Calculated properties

Task: estimate the r2SCAN meta-GGA result for Na8Sr in I4/mmm.
Answer: cell volume 725.2 Å³, number of formula units Z 2 and volume per atom 40.29 Å³

Task: estimate the PBE+D3(BJ) result for PbCaH4 in Pmn21.
Answer: cell volume (Z = 2) 153.2 Å³